BaCaO2 (#62) / rigid-ion Morse (force field) / volume of the unit cell: 282.1 Å³ / number of formula units Z: 4
wurtzite zinc sulphide (#186) / GGA-PBE / cell volume: 80.78 Å³ / number of atoms in the cell: 4
WIr (Cmmm) / PET-MAD-S 1.6 (machine-learned potential) / conventional cell volume: 120.6 Å³ / number of atoms in the cell: 8
In2GeS (#122) / HSE / conventional cell volume: 446.0 Å³ / number of formula units Z: 4
AcSnF7 (P21) / r²SCAN / cell volume V (18 atoms): 320.2 Å³
CaHf3N4 (#166) / r2SCAN+rVV10 / volume of the unit cell (hexagonal axes, Z = 3): 291.1 Å³ / volume per atom: 12.13 Å³
K3CeSn2Se6 (#12) / r2SCAN+rVV10 / cell volume V (Z = 2): 705.8 Å³ / volume per atom: 29.41 Å³
Mg2FeIr5B2 (#127) / r²SCAN / cell volume V: 256.6 Å³ / number of atoms in the cell: 20
Ho3ONSe2 (#12) / r2SCAN+rVV10 / volume of the conventional unit cell (Z = 4): 560.6 Å³ / volume per atom: 20.02 Å³
PbCuO2 (#65) / HSE / conventional cell volume: 222.6 Å³ / number of formula units Z: 4
Al4P2AsSb (P-42m) / r²SCAN / unit-cell volume: 185.1 Å³ / number of formula units Z: 1 / volume per atom: 23.14 Å³
BaAl2Ti2O8 (#147) / GGA-PBEsol / cell volume V (Z = 1): 210.5 Å³ / volume per atom: 16.19 Å³
CoIr2Zn (#187) / GGA-PBEsol / unit cell volume: 52.56 Å³ / number of atoms in the cell: 4
In8AlGa3P12 (#1) / GGA-PBEsol / unit-cell volume: 565.0 Å³ / number of atoms in the cell: 24
Si2GeC (#115) / DFT-LDA / unit cell volume (Z = 1): 58.77 Å³
Ti4GaC2Se (P-6m2) / HSE12 / unit cell volume (Z = 1): 106.2 Å³
SrZr2NbN5 (#63) / r²SCAN / unit cell volume: 473.4 Å³ / number of atoms in the cell: 36 / volume per atom: 13.15 Å³
TaWCN (#187) / MS1 / unit-cell volume (8 atoms): 85.13 Å³
Hf5Pd (Cmmm) / GGA-PBEsol / unit cell volume (Z = 2): 239.6 Å³ / volume per atom: 19.97 Å³
BaPbRu2O6 (#121) / GGA-PBEsol / conventional cell volume (20 atoms): 248.3 Å³ / volume per atom: 12.41 Å³
RbAuSe (Cmcm) / r²SCAN / unit cell volume (Z = 4): 395.8 Å³ / volume per atom: 32.98 Å³
TiBi4 (#72) / DFT-LDA / conventional cell volume: 548.3 Å³ / number of formula units Z: 4
MgHf2C (#166) / GGA-PBEsol / unit-cell volume (hexagonal axes, 12 atoms): 211.7 Å³
AlBP2 (#160) / DFT-LDA / volume of the unit cell (hexagonal axes, Z = 3): 187.1 Å³ / volume per atom: 15.59 Å³
NaSbTe2 (#166) / r²SCAN / unit cell volume (hexagonal axes, Z = 3): 380.9 Å³
MgZn3O4 (#38) / CHGNet 0.3.0 (machine-learned potential) / unit cell volume: 206.5 Å³ / number of atoms in the cell: 16 / volume per atom: 12.91 Å³
BaS2 (P63/mmc) / HSE06+D3 / unit cell volume (Z = 2): 195.8 Å³ / volume per atom: 32.64 Å³
La3Pd4Si4 (#71) / r²SCAN / volume of the unit cell (Z = 2): 451.4 Å³
Mo7Ir (#200) / OFR2 / unit cell volume: 123.2 Å³ / number of formula units Z: 1
SrPbHf2O6 (#121) / MACE-MPA-0 (machine-learned potential) / unit cell volume: 281.8 Å³ / number of formula units Z: 2
rock salt magnesium sulfide (#225) / GGA-PBEsol / volume of the conventional unit cell (8 atoms): 139.0 Å³
LiTl3U3Se8 (#166) / r2SCAN+rVV10 / volume of the unit cell (hexagonal axes, 45 atoms): 1350 Å³